First-principles data

* europium thiosilicate in P2₁/m: r2SCAN meta-GGA energy above hull (E_hull) 0.0 meV atom⁻¹, cohesion energy 4.75 eV per atom, density 4.61 g/cm³ [observed: density 4.563 g/cm³ (monoclinic, 100 K, calculated from X-ray cell)]
* Cd₂Rb₃Cl₂F₅ in I4/mmm: r2SCAN meta-GGA energy above hull (E_hull) 1 meV atom⁻¹, cohesion energy 3.46 eV per atom, density 4.30 g/cm³
* K₄As₂O₅ in Cm: r2SCAN meta-GGA energy above hull (E_hull) 26 meV atom⁻¹, cohesion energy 3.84 eV per atom, density 3.02 g/cm³
* Ta₂Ni₂Mg₂O₉ in P-3c1: r2SCAN+U energy above hull (E_hull) 20 meV atom⁻¹, density 6.97 g/cm³, DFT+SOC formation energy -2.665 eV per atom
* CsRb3Bi2O5 in Cm: r2SCAN meta-GGA energy above hull (E_hull) 32 meV atom⁻¹, cohesion energy 3.41 eV per atom, density 5.23 g/cm³, DFT+SOC formation energy -1.384 eV per atom
* Cu₃B₆O₁₂·H₂O in Fdd2: r2SCAN meta-GGA energy above hull (E_hull) 23 meV atom⁻¹, cohesion energy 5.71 eV per atom, density 4.10 g/cm³
* PuCu₂Rb₂S₄ in C2/m: r2SCAN meta-GGA energy above hull (E_hull) 0.0 meV atom⁻¹, cohesion energy 4.01 eV per atom, density 5.25 g/cm³, DFT+SOC formation energy -1.307 eV per atom
* SrCo(PO4)2 in C2/m: r2SCAN+U energy above hull (E_hull) 88 meV atom⁻¹, density 3.91 g/cm³
* AlBiSr₂Te₅ in Cmc2₁: r2SCAN+rVV10 energy above hull (E_hull) 17 meV atom⁻¹, cohesion energy 3.65 eV per atom, density 5.77 g/cm³, DFT+SOC formation energy -1.094 eV per atom
* Hg₃Fr₂I₈ in Cm: r2SCAN+rVV10 energy above hull (E_hull) 1 meV atom⁻¹, density 5.86 g/cm³, DFT+SOC formation energy -0.781 eV per atom
* K₂Rb₃CsF₆ in C2/m: r2SCAN meta-GGA energy above hull (E_hull) 15 meV atom⁻¹, cohesion energy 3.70 eV per atom, density 3.66 g/cm³
* CeHCl₂ in P6₃/mmc: r2SCAN+rVV10 energy above hull (E_hull) 0.0 meV atom⁻¹, cohesion energy 4.40 eV per atom, density 4.02 g/cm³
* CoBr₂·2H₂O in C2/m: r2SCAN+U+rVV10 energy above hull (E_hull) 2 meV atom⁻¹, density 3.48 g/cm³ [observed: density 3.388 g/cm³ (single crystal, 298 K, X-ray density, X-ray Weissenberg)]
* PbSr₂BaI₈ in P2/m: r2SCAN+rVV10 energy above hull (E_hull) 57 meV atom⁻¹, cohesion energy 3.36 eV per atom, density 4.51 g/cm³, DFT+SOC formation energy -1.586 eV per atom
* Pu₃AlCs₂O₁₂ in C2/m: r2SCAN+U energy above hull (E_hull) 83 meV atom⁻¹, density 6.72 g/cm³
* WNBr₃ in P-1: r2SCAN+rVV10 energy above hull (E_hull) 0.0 meV atom⁻¹, cohesion energy 4.10 eV per atom, density 5.26 g/cm³, DFT+SOC formation energy -0.558 eV per atom
* C₈H₉F₈N₄NiP in P4/nmm: r2SCAN+rVV10 energy above hull (E_hull) 182 meV atom⁻¹, cohesion energy 4.70 eV per atom, density 2.24 g/cm³
* Ni₃NaO₆ in C2/m: r2SCAN+U energy above hull (E_hull) 21 meV atom⁻¹, density 4.27 g/cm³
* α-manganese(II) telluride in P6₃/mmc: r2SCAN+rVV10 energy above hull (E_hull) 12 meV atom⁻¹, cohesion energy 3.54 eV per atom, density 6.31 g/cm³, DFT+SOC formation energy -0.546 eV per atom [observed: cohesive energy 585 kJ/mol (heats of formation), density 6 g/cm³ (hexagonal, 298 K), formation enthalpy -111.3 kJ/mol, or -0.5768 eV/atom (NiAs type)]
* VMgTlO₄ in F-43m: r2SCAN meta-GGA energy above hull (E_hull) 94 meV atom⁻¹, cohesion energy 5.14 eV per atom, density 3.98 g/cm³, DFT+SOC formation energy -2.276 eV per atom
* La2(HPO3)3 in Pnma: r2SCAN meta-GGA energy above hull (E_hull) 38 meV atom⁻¹, cohesion energy 5.46 eV per atom, density 4.00 g/cm³
* AcO₄N in Pmmn: r2SCAN meta-GGA energy above hull (E_hull) 0.0 meV atom⁻¹, cohesion energy 5.09 eV per atom, density 6.05 g/cm³, DFT+SOC formation energy -1.803 eV per atom
* BiGdCa₂O₆ in R3: r2SCAN meta-GGA energy above hull (E_hull) 6 meV atom⁻¹, cohesion energy 5.37 eV per atom, density 6.20 g/cm³, DFT+SOC formation energy -2.574 eV per atom
* Co₂AgRbCl₆ in C2/c: r2SCAN+U+rVV10 energy above hull (E_hull) 44 meV atom⁻¹, density 3.37 g/cm³